r2SCAN with HSE06 band edges run on olivine-type Mg2SiS4 in Pnma, Mg on Si's site (remark: further charges may be stable) finished: transition level below conduction band (+3/+2) = 3.78 eV, transition level above valence band (-1/-2) = 1.41 eV, transition level below conduction band (-1/-2) = 2.62 eV
DFT (r2SCAN) run on Cr3Sr2As2O2 in I4/mmm, tetragonal, (118) facet, top layer a half-occupied layer of Cr, then Sr finished: moment within spheres of topmost atoms (Cr) = 2.89 μB